Computed values

Q: What does r2SCAN give for Sr3ScB3O9 (#148)?
A: The volume of the unit cell (hexagonal axes) is 1169 Å³, the number of formula units Z is 6 and the volume per atom is 12.18 Å³.

Q: What does HSE06 give for CaCu3Ge4O12 (Im-3)?
A: The volume of the unit cell (Z = 2) is 375.0 Å³.

Q: What does BEEF-vdW give for Nb6WSi (niobium tungsten silicide) (#200)?
A: The volume of the unit cell (8 atoms) is 138.5 Å³.

Q: What does vdW-DF-cx give for α-GeSe (Pnma)?
A: The volume of the unit cell is 179.4 Å³ and the number of atoms in the cell is 8.

Task: estimate the r²SCAN+rVV10 result for vanadium disulfide (#194).
Answer: volume of the unit cell 209.6 Å³ and number of formula units Z 4

Q: What does r²SCAN+U give for manganese tungstate (#109)?
A: The volume of the unit cell (Z = 4) is 281.0 Å³.

Task: estimate the r2SCAN result for osmium monoboride (#71).
Answer: volume of the unit cell (Z = 4) 84.00 Å³

Task: estimate the LDA result for Cu5AgP (copper silver phosphide) (#123).
Answer: volume of the unit cell (7 atoms) 87.61 Å³

Task: estimate the r2SCAN result for TaWN (tantalum tungsten nitride) (#129).
Answer: volume of the unit cell 74.53 Å³ and number of formula units Z 2

Task: estimate the r²SCAN+rVV10 result for MnOHBr (#186).
Answer: volume of the unit cell 115.4 Å³ and number of formula units Z 2

Q: What does r2SCAN give for dihafnium sulfide (#194)?
A: The volume of the unit cell (6 atoms) is 116.2 Å³ and the volume per atom is 19.37 Å³.

Q: What does PBE give for silica (#9)?
A: The volume of the unit cell (24 atoms) is 377.3 Å³.